DFT results

## Mn(SO4)F (C2/c)
r²SCAN+U results
energy above hull: 16 meV/atom
density: 3.41 g/cm³

## Al2IrBa (Cmcm)
r2SCAN results
shear modulus: 33.8 GPa
Young's modulus: 86.4 GPa
Poisson ratio: 0.28
density: 6.63 g/cm³
hydrostatic bulk modulus: 61.7 GPa
universal anisotropy index: 1.5

## Cr2GeB (P6_3/mmc), double counting: fixed, bands: pbesol, kelvin: 600
PBEsol+DMFT at 600 K with a fixed double counting, paramagnetic results
paramagnet's gap by DMFT: 0.0 eV
mass enhancement by DMFT: 1.46
electronic heat capacity coefficient γ by DMFT, per formula unit: 11.0 mJ/(mol K²)
paramagnet's largest lasting local moment along one axis by DMFT: 0.44 μB
largest instantaneous local moment along one axis by DMFT: 1.99 μB

## Sn8Ge7Si (P3m1), +1% biaxial strain parallel to (11-20)
r2SCAN results
density of states within about 0.4 eV of the Fermi level: 0.119 states/eV per atom
energy relative to the unstrained cell: 1.828 meV/atom
mean in-plane stress, positive in tension: 1.102 GPa